- KNiP3O9 (space group R3), at 300 K: r²SCAN+U lattice thermal conductivity 3.2 W/(m K), isotopically pure lattice thermal conductivity 3.2 W/(m K), lattice thermal conductivity in 100 nm grains 2.5 W/(m K), lattice thermal diffusivity 1.7 mm²/s, isochoric heat capacity 1.83 MJ/(m³ K), heat capacity weighted anharmonic linewidth percent of frequency 1.8
- LaSeF (space group Pnma), at 300 K: r²SCAN+rVV10 lattice thermal conductivity 3.4 W/(m K), isotopically pure lattice thermal conductivity 3.4 W/(m K), lattice thermal conductivity in 100 nm grains 2.5 W/(m K), lattice thermal diffusivity 2.2 mm²/s, isochoric heat capacity 1.55 MJ/(m³ K), heat capacity weighted anharmonic linewidth percent of frequency 3.3
- Nb5Si3 (pentaniobium trisilicide) (space group I4/mcm), at 600 K: r2SCAN (remark: metallic, and in good metals electrons carry most of the heat; by r2SCAN, their part is 29 W/(m K) at 300 K; the lattice part leaves out scattering by electrons, so may be too high) lattice thermal conductivity (a) 6.3 W/(m K), lattice thermal conductivity (b) 6.3 W/(m K), lattice thermal conductivity (c) 5.9 W/(m K)
- ScAsS3 (space group Pnma), at 300 K: r²SCAN+rVV10 lattice thermal conductivity (a) 1.8 W/(m K), lattice thermal conductivity (b) 8.7 W/(m K), lattice thermal conductivity (c) 1.1 W/(m K)
- BSeF (space group P3m1), at 300 K: r²SCAN+rVV10 lattice thermal conductivity (a) 24 W/(m K), lattice thermal conductivity (b) 24 W/(m K)
- CsSm2CuSe4 (space group Cmcm), at 300 K: r²SCAN+rVV10 lattice thermal conductivity (a) 3.0 W/(m K), lattice thermal conductivity (b) 1.6 W/(m K), lattice thermal conductivity (c) 1.7 W/(m K)
- melilite-type distrontium magnesium disilicate, at 300 K: r2SCAN lattice thermal conductivity 2.9 W/(m K), isotopically pure lattice thermal conductivity 2.9 W/(m K), lattice thermal conductivity in 100 nm grains 2.2 W/(m K), lattice thermal diffusivity 1.4 mm²/s, isochoric heat capacity 2.10 MJ/(m³ K), heat capacity weighted anharmonic linewidth percent of frequency 2.9
- HTB-FeF3 (space group Cmcm), at 600 K: r²SCAN+U lattice thermal conductivity 2.0 W/(m K), isotopically pure lattice thermal conductivity 2.0 W/(m K), lattice thermal conductivity in 100 nm grains 1.9 W/(m K), lattice thermal diffusivity 0.77 mm²/s, isochoric heat capacity 2.65 MJ/(m³ K), heat capacity weighted anharmonic linewidth percent of frequency 7.4
- NiMn2Ti3(PO4)6 (space group R3), at 300 K: r²SCAN+U lattice thermal conductivity (a) 2.4 W/(m K), lattice thermal conductivity (b) 2.4 W/(m K), lattice thermal conductivity (c) 2.1 W/(m K)
- BaAl(BO3)F2 (barium aluminum borate difluoride) (space group P63/m), at 300 K: r2SCAN lattice thermal conductivity 2.9 W/(m K), isotopically pure lattice thermal conductivity 2.9 W/(m K), lattice thermal conductivity in 100 nm grains 2.4 W/(m K), lattice thermal diffusivity 1.2 mm²/s, isochoric heat capacity 2.37 MJ/(m³ K), heat capacity weighted anharmonic linewidth percent of frequency 2.1
- MgZnS2 (space group Pmn21), at 300 K: r2SCAN lattice thermal conductivity 15 W/(m K), isotopically pure lattice thermal conductivity 16 W/(m K), lattice thermal conductivity in 100 nm grains 7.2 W/(m K), lattice thermal diffusivity 8.5 mm²/s, isochoric heat capacity 1.75 MJ/(m³ K), heat capacity weighted anharmonic linewidth percent of frequency 1.1
- Tl2TeS3 (space group Pnma), at 300 K: r²SCAN+rVV10 lattice thermal conductivity (a) 0.57 W/(m K), lattice thermal conductivity (b) 0.57 W/(m K), lattice thermal conductivity (c) 0.67 W/(m K)